First-principles data

## PrNiB2 (space group Amm2)
PET-OMat-S (machine-learned potential) results
unit cell volume: 120.0 Å³
number of atoms in the cell: 8
volume per atom: 15.00 Å³

## RuRhGe3 (space group P-4c2)
DFT (r2SCAN) results
volume of the unit cell: 310.4 Å³
number of atoms in the cell: 20